DFT results

carbon disulphide (CS<sub>2</sub>) (Cmce) (at 2 gigapascals) was studied in DD-PBE0, where its theoretical band gap equals 4.33 eV.

potassium pentafluoroantimonate(III) (K<sub>2</sub>SbF<sub>5</sub>) (Cmcm) was studied in HSE06, where its theoretical band gap equals 6.08 eV.

Within r2SCAN+rVV10, stibiocolumbite (NbSbO<sub>4</sub>) is found to have a theoretical band gap of 2.92 eV. Experimentally, it has a band gap of 3.12 eV (powder).

Within HSE06, Ca1 O3 Pt1 (Cmcm) is found to have a theoretical band gap of 3.09 eV.

zirconium(IV) chloride (ZrCl<sub>4</sub>) (P2/c) was studied in HSE06, where its theoretical band gap equals 5.10 eV.

Within HSE06, aluminium phosphide (AlP) (P4<sub>2</sub>/mnm) ((100) biaxial strain, ε = -1.5%) is found to have a theoretical band gap of 2.50 eV. When unstrained AlP (F-43m) is measured, the band gap is 2.45 eV (300 K, indirect).

Within HSE06, Ge1 Sb1 Te3 (P2<sub>1</sub>/m) (at 0.5 gigapascals) is found to have a theoretical band gap of 0.00 eV.

ordered LiIn<sub>0.5</sub>Al<sub>0.5</sub>S<sub>2</sub> (I-42m) was studied in HSE06, where its theoretical band gap equals 3.40 eV.